Calculated properties

| Formula | Symmetry | Case | Theory | Remark | Result |
|---|---|---|---|---|---|
| Sr₂NiPt₃Si₄ | P4̄m2 | - | r2SCAN | metallic, and in good metals electrons carry most of the heat | bulk/shear modulus ratio 2.53; longitudinal elastic wave velocity (v_l) 4.59 km s⁻¹; shear wave velocity 2.34 km s⁻¹; Debye-averaged speed of sound 2.62 km s⁻¹; T_D 298 K; lower limit of lattice thermal conductivity 0.75 W/(m K) |
| Y4HfIn5 | P4/mmm | - | r2SCAN | - | Y-4d N(E_F) per eV per Y atom 0.54; Hf-5d N(E_F) per eV per Hf atom 0.77; In-5s N(E_F) per eV per In atom 0.055; In-5p N(E_F) per eV per In atom 0.18 |
| Ti₂Pt₉In | P4/mmm | vanadium substituting for Ti, site fraction 1/4 | r2SCAN | - | cell parameter a 3.944 Å; length of lattice vector c 11.87 Å; mean distance between the dopant and its 12 nearest neighbours 2.760 Å; change in average atomic volume -0.261 % |
| LaS2 | Pnma | - | r2SCAN | - | bulk/shear modulus ratio 1.75; longitudinal elastic wave velocity (v_l) 5.10 km s⁻¹; shear wave velocity 2.91 km s⁻¹; Debye-averaged speed of sound 3.23 km s⁻¹; T_D 337 K; lower limit of lattice thermal conductivity 0.74 W/(m K) |